Simulation summary

crystal & symmetry & functional & result \\
\hline
Pb4HgSe5 & I4/mmm & r2SCAN+rVV10 & states at Fermi level with spin-orbit coupling 0.04 per eV per atom \\
BaSr$_{6}$Bi$_{3}$Fe$_{3}$O$_{16}$ & I4mm & r2SCAN+U & states at Fermi level with spin-orbit coupling 0.14 per eV per atom \\
Fe$_{3}$Ir$_{4}$Al$_{8}$ & Pm$\bar{3}$m & DFT-r2SCAN & states at Fermi level with spin-orbit coupling 0.35 per eV per atom; cohesive energy with spin-orbit coupling 5.23 eV/atom \\
NbVFe2Sb2 & Pm & DFT-r2SCAN & states at Fermi level with spin-orbit coupling 0.011 per eV per atom \\
IrPtZn5 & P4/mmm & DFT-r2SCAN & states at Fermi level with spin-orbit coupling 0.28 per eV per atom; cohesive energy with spin-orbit coupling 2.96 eV/atom \\
Ca$_{2}$PtAu & P2$_{1}$/m & DFT-r2SCAN & states at Fermi level with spin-orbit coupling 0.36 per eV per atom \\
Co2PtAl3 & P4/mmm & DFT-r2SCAN & states at Fermi level with spin-orbit coupling 0.26 per eV per atom; cohesive energy with spin-orbit coupling 4.88 eV/atom \\
SrMnIrAs$_{2}$ & I$\bar{4}$m2 & DFT-r2SCAN & states at Fermi level with spin-orbit coupling 0.46 per eV per atom \\
Ag$_{5}$Au$_{4}$Sn & C2/m & DFT-r2SCAN & states at Fermi level with spin-orbit coupling 0.30 per eV per atom \\
WPdB & Cmcm & DFT-r2SCAN & states at Fermi level with spin-orbit coupling 0.35 per eV per atom \\
VW$_{4}$Si$_{3}$ & I4/mcm & DFT-r2SCAN & states at Fermi level with spin-orbit coupling 0.44 per eV per atom; cohesive energy with spin-orbit coupling 6.40 eV/atom \\
Pt$_{5}$SiBi & P4/mmm & DFT-r2SCAN & states at Fermi level with spin-orbit coupling 0.52 per eV per atom \\